1. hcp zinc metal (P6₃/mmc, no. 194): r²SCAN C66 75.4 GPa [expt.: C66 63.6 GPa (hexagonal, single crystal, 298 K)]